BaSrIn2P2 (P-3m1) by DFT-LDA -> unit cell volume (6 atoms) 166.1 Å³